- hexagonal PtSn: PBEsol unit cell volume (Z = 2) 80.12 Å³
- Ti3ZnGa4 (Pmna, orthorhombic): r²SCAN unit cell volume (16 atoms) 246.7 Å³
- SnSeTe (P3m1, trigonal): LDA unit cell volume 79.52 Å³, number of atoms in the cell 3
- CuNbSe3 (C2/m, monoclinic): PBEsol unit cell volume (40 atoms) 888.6 Å³
- RuPt3 (Pm-3m, cubic): HISS+SOC unit cell volume (Z = 1) 58.11 Å³, volume per atom 14.53 Å³
- K2SnSeTe (P21/m): MS2 unit cell volume 389.8 Å³, number of atoms in the cell 10
- Zr2RhAu (P4/mmm): MS-PBEl unit cell volume (Z = 1) 73.91 Å³
- Zr3S (Cmcm): r²SCAN unit cell volume 313.0 Å³, number of atoms in the cell 16
- CuAu-ordered InGaSb2 (P-4m2, tetragonal): r²SCAN unit cell volume 128.0 Å³, number of atoms in the cell 4
- titanium monoselenide (Pnma, orthorhombic): GAM unit cell volume 142.4 Å³, number of atoms in the cell 8, volume per atom 17.80 Å³
- Ca2LaTaO6 (R-3, rhombohedral): r²SCAN unit cell volume (hexagonal axes, Z = 3) 433.6 Å³
- Bi6WO12 (R-3, rhombohedral): SevenNet-0 (machine-learned potential) unit cell volume (hexagonal axes) 902.4 Å³, number of formula units Z 3
- HgZn3Se2Te2 (P3m1, trigonal): r²SCAN unit cell volume 217.8 Å³, number of formula units Z 1
- MgScZn (P4/nmm, tetragonal): PBEsol unit cell volume 116.4 Å³, number of atoms in the cell 6
- HfTi3Si4 (Pmc21, orthorhombic): PET-OMat-S (machine-learned potential) unit cell volume 249.1 Å³, number of formula units Z 2
- AgCdPS4 (I-4): r²SCAN unit cell volume (Z = 2) 309.0 Å³
- ZrTi2Ni2Pd2As4 (Pm): r²SCAN unit cell volume 177.3 Å³, number of formula units Z 1
- La4PdPSe2 (P2/m, monoclinic): r²SCAN unit cell volume (Z = 1) 226.9 Å³
- Ni2TeSe3 (C2/m): rev-vdW-DF2 unit cell volume 457.6 Å³, number of atoms in the cell 24, volume per atom 19.07 Å³
- PoSe2 (C2/m): r²SCAN+D3(BJ) unit cell volume (6 atoms) 176.0 Å³
- La2SbP (P4/mmm, tetragonal): PBEsol unit cell volume 120.9 Å³, number of atoms in the cell 4
- tetragonal CsAuCl3 perovskite (I4/mmm, tetragonal): PBE unit cell volume 658.5 Å³, number of atoms in the cell 20, volume per atom 32.93 Å³
- Ga2Al5N7 (C2/m, monoclinic): PET-MAD-S 1.6+D3(BJ) (machine-learned potential) unit cell volume 237.1 Å³, number of atoms in the cell 28
- MgTiZrPd (Cmm2, orthorhombic): PBEsol (remark: doubtful: it relaxed to a cell whose proportions differ from the given one's by over 8%) unit cell volume (8 atoms) 146.6 Å³
- Ni3Zn (Pm-3m, cubic): PBE unit cell volume 45.84 Å³, number of atoms in the cell 4
- YbF3 (Pnma): r²SCAN unit cell volume 186.9 Å³, number of formula units Z 4, volume per atom 11.68 Å³
- Mo2IrNi (Pmmm): r²SCAN unit cell volume (4 atoms) 55.67 Å³
- face-centered cubic cobalt: r²SCAN unit cell volume (4 atoms) 43.36 Å³
- WOSCl (C2): r²SCAN+rVV10 unit cell volume 306.1 Å³, number of formula units Z 4
- L12 FePt3 (Pm-3m, cubic): EAM (force field) (remark: not the ground state) unit cell volume 55.68 Å³, number of formula units Z 1
- Cs2Ga2As2O (C2/m, monoclinic): LDA unit cell volume 349.4 Å³, number of formula units Z 2
- SeOCl2 (P21/m): optB86b-vdW unit cell volume (8 atoms) 190.5 Å³